With HSE06, we obtain for orthorhombic BiCdK2SbSr [I2_12_12_1] a unit-cell volume (24 atoms) of 914.9 Å³ and a volume per atom of 38.12 Å³. With PBE, we obtain for trigonal GeO8PbSi2 [P3m1] a unit cell volume (12 atoms) of 259.5 Å³ and a volume per atom of 21.63 Å³. Calculations on cubic SrTe2 [Pa-3] with PET-MAD-S 1.6 (machine-learned potential) yield a unit cell volume of 491.3 Å³ and a number of atoms in the cell of 12. With PBE+D3(BJ), we obtain for NbWS2Se2 [P3m1] a unit-cell volume of 115.1 Å³ and a number of atoms in the cell of 6. With PBEsol, we obtain for defect chalcopyrite Ga2Se4Zn a cell volume V of 329.3 Å³, a number of formula units Z of 2 and a volume per atom of 23.52 Å³. With PET-OMat-S (machine-learned potential), we obtain for monoclinic Al2Ni3Ti3 [Pm] a cell volume of 110.4 Å³, a number of atoms in the cell of 8 and a volume per atom of 13.80 Å³. Calculations on Cu2ZnSnS2Se2 [C2] with r2SCAN yield a unit cell volume of 342.2 Å³ and a number of atoms in the cell of 16. Calculations on monoclinic CdCl4Nb [C2/m] with r2SCAN+D3(BJ) yield a conventional cell volume (Z = 2) of 303.6 Å³ and a volume per atom of 25.30 Å³. With BEEF-vdW, we obtain for tetragonal NiTi4Zn [P4/mmm] a cell volume of 93.49 Å³ and a number of atoms in the cell of 6. With PBEsol, we obtain for rhombohedral AlCo8Ta3 [R3m] a unit-cell volume (hexagonal axes, Z = 3) of 432.1 Å³. With r2SCAN+rVV10, we obtain for TlMg2SbO6 [R3] a unit-cell volume (hexagonal axes, 30 atoms) of 342.0 Å³ and a volume per atom of 11.40 Å³. With r2SCAN+rVV10, we obtain for tetragonal As3CuGa4Te2 [I-4m2] a conventional cell volume (Z = 2) of 484.4 Å³ and a volume per atom of 24.22 Å³. With PBEsol, we obtain for cubic CZr4 [Pm-3m] a volume of the unit cell (5 atoms) of 95.82 Å³. With EAM (force field), we obtain for L12 Co3Ti a volume of the conventional unit cell (Z = 1) of 50.50 Å³. Calculations on monoclinic CaLaMnO6Ru [Pc] with r2SCAN+U yield a unit cell volume (20 atoms) of 244.2 Å³. With SevenNet-0 (machine-learned potential), we obtain for hexagonal HfO3Pb [P6_3/mmc] a unit cell volume (Z = 6) of 450.3 Å³. Calculations on monoclinic Cd5HgSTe5 [Cm] with PBEsol yield a unit cell volume of 781.4 Å³, a number of formula units Z of 2 and a volume per atom of 32.56 Å³. With PBE, we obtain for tetragonal K2NbO6Ta [P4/mmm] a volume of the conventional unit cell of 130.5 Å³, a number of atoms in the cell of 10 and a volume per atom of 13.05 Å³. With SevenNet-l3i5 (machine-learned potential), we obtain for Ca2Co4Si2GeSb [Amm2] a unit cell volume of 328.0 Å³ and a number of formula units Z of 2. With SevenNet-0 (machine-learned potential), we obtain for cubic Au2CoSn [F-43m] a volume of the conventional unit cell of 281.5 Å³ and a number of atoms in the cell of 16. Calculations on tetragonal Ba3Cr2O6 [I4/mmm] with PBE+U yield a conventional cell volume of 350.7 Å³ and a number of formula units Z of 2. Calculations on marcasite-type As2Ru with optB86b-vdW yield a volume of the unit cell of 101.4 Å³ and a number of atoms in the cell of 6. Calculations on tetragonal GePt5Sc [P4/mmm] with r2SCAN yield a unit cell volume of 112.8 Å³ and a number of atoms in the cell of 7. With PET-OMat-S (machine-learned potential), we obtain for tetragonal Co3Mn2Rh3Ti8 [I4/mmm] a unit cell volume of 445.4 Å³, a number of atoms in the cell of 32 and a volume per atom of 13.92 Å³.